compound  symmetry  method  result
ScMgOsSn  F-43m  r2SCAN  cell volume 288.8 Å³; number of atoms in the cell 16
Ba₇TiW₈O₃₂  I4̄  B3LYP  cell volume (Z = 2) 1618 Å³
RuIr  Pm3̄m  PBE  cell volume 29.33 Å³; number of atoms in the cell 2
YHfIr2  Immm  PBEsol  cell volume 145.0 Å³; number of atoms in the cell 8
CaHfSiO₅  C2/c  PBE  cell volume 418.2 Å³; number of atoms in the cell 32
TiV₄O₁₂  R3̄  r2SCAN  cell volume (hexagonal axes, 102 atoms) 1579 Å³
barium monosilicide  Cmcm  PBEsol  cell volume 240.3 Å³; number of formula units Z 4; volume per atom 30.03 Å³
SrMoTeO6  P-421m  r2SCAN  cell volume 277.4 Å³; number of atoms in the cell 18